DFT results

Crystal & Symmetry & Functional & Result \\
\hline
hexagonal VSi$_{2}$ & - & vdW-DF3-opt2 & volume of the conventional unit cell (Z = 3) 114.0 Å³; volume per atom 12.67 Å³ \\
SrAgIn & Imm2 & PET-OMAD-S (machine-learned potential) & volume of the conventional unit cell 319.5 Å³; number of formula units Z 4; volume per atom 26.62 Å³ \\
GeC$_{3}$F & P$\bar{3}$m1, #164 & r2SCAN+rVV10 & volume of the conventional unit cell (Z = 2) 151.1 Å³ \\
BaPdAlSi2 & I4mm & mBEEF & volume of the conventional unit cell 205.1 Å³; number of atoms in the cell 10 \\
BiGeSbO$_{6}$ & P$\bar{3}$1c, #163 & DFT-r2SCAN & volume of the conventional unit cell (18 atoms) 229.3 Å³ \\
FeRh2S4 & Fd-3m & DFT-PBEsol & volume of the conventional unit cell 860.2 Å³; number of atoms in the cell 56 \\
Cu$_{2}$HgGeTe$_{4}$ & I$\bar{4}$, #82 & DFT-r2SCAN & volume of the conventional unit cell (16 atoms) 460.0 Å³ \\
SnHfSiO$_{6}$ & P2, #3 & MACE-MPA-0 (machine-learned potential) & volume of the conventional unit cell (9 atoms) 182.0 Å³ \\
Zr$_{3}$C$_{2}$N & I4/mmm, #139 & DFT-HSE06 & volume of the conventional unit cell 150.7 Å³; number of formula units Z 2 \\
Rh$_{7}$Pt$_{5}$ & C2/m, #12 & DFT-r2SCAN & volume of the conventional unit cell 344.6 Å³; number of formula units Z 2 \\
Bi2AlGaO6 & R3 & MACE-MPA-0 (machine-learned potential) & volume of the conventional unit cell (hexagonal axes) 363.1 Å³; number of atoms in the cell 30 \\
Ba2LaHfO6 & C2/m & HSEsol & volume of the conventional unit cell (20 atoms) 323.6 Å³ \\
Ca2BiSb2 & C2/m & DFT-PBEsol & volume of the conventional unit cell (Z = 2) 295.2 Å³; volume per atom 29.52 Å³ \\
AuS & P2$_{1}$/c, #14 & DFT-r2SCAN & volume of the conventional unit cell 166.6 Å³; number of atoms in the cell 8 \\
GeSi$_{2}$N$_{4}$ & R3m, #160 & DFT-r2SCAN & volume of the conventional unit cell (hexagonal axes) 369.2 Å³; number of atoms in the cell 42 \\
MgZnSeTe & Cc, #9 & DFT-PBEsol & volume of the conventional unit cell 435.9 Å³; number of formula units Z 4; volume per atom 27.25 Å³ \\
ordered CdSn$_{0.5}$Si$_{0.5}$P$_{2}$ & Ama2, #40 & DFT-PBEsol & volume of the conventional unit cell 737.5 Å³; number of atoms in the cell 32; volume per atom 23.05 Å³ \\
SrNiRuGe$_{2}$ & I$\bar{4}$m2, #119 & DFT-r2SCAN & volume of the conventional unit cell (10 atoms) 185.7 Å³ \\
TiCo & P$\bar{6}$m2, #187 & DFT (LDA) & volume of the conventional unit cell 25.07 Å³; number of formula units Z 1 \\
MgMn5Br12 & C2/m & r2SCAN+U+rVV10 & volume of the conventional unit cell (Z = 2) 967.0 Å³ \\
Ca$_{2}$SmRh$_{2}$ & C2/m, #12 & DFT-PBEsol & volume of the conventional unit cell 482.4 Å³; number of atoms in the cell 20 \\
NiRu3P2 & Pmc21 & DFT-r2SCAN & volume of the conventional unit cell (12 atoms) 151.2 Å³ \\
CaLaGdCu$_{6}$ & P6/mmm, #191 & DFT-PBEsol & volume of the conventional unit cell (Z = 2) 338.6 Å³; volume per atom 18.81 Å³ \\
cubic perovskite CsPbF$_{3}$ & - & PBE+D3(BJ) & volume of the conventional unit cell 114.9 Å³; number of formula units Z 1 \\
HfTi$_{2}$Rh$_{4}$In & C2/m, #12 & PET-OMAD-S (machine-learned potential) & volume of the conventional unit cell 247.5 Å³; number of atoms in the cell 16; volume per atom 15.47 Å³ \\
Zr$_{3}$TaC$_{4}$ & Cmmm, #65 & DFT-r2SCAN & volume of the conventional unit cell (Z = 2) 200.0 Å³; volume per atom 12.50 Å³ \\
ZrSc5GaTe2 & Amm2 & DFT-PBEsol & volume of the conventional unit cell 390.4 Å³; number of formula units Z 2 \\
Sc3ZrC3 & I4132 & DFT-r2SCAN & volume of the conventional unit cell (Z = 8) 843.4 Å³ \\
CoSbTe & Pmn21 & DFT-r2SCAN & volume of the conventional unit cell (Z = 2) 125.5 Å³ \\
AlGaPSb & Pmc2$_{1}$, #26 & PET-MAD-S 1.6 (machine-learned potential) & volume of the conventional unit cell 195.9 Å³; number of formula units Z 2 \\
BeMoO4 & I-4 & DFT-r2SCAN & volume of the conventional unit cell (Z = 2) 230.2 Å³; volume per atom 19.18 Å³ \\
Ge3Si & P-3m1 & DFT-r2SCAN & volume of the conventional unit cell 176.8 Å³; number of atoms in the cell 8; volume per atom 22.10 Å³ \\